Computed values

Compound	Symmetry	Functional	Total magnetic moment per atom [μ_B/atom]
Ta4FeGe	P4/mcc	DFT-r2SCAN	0.00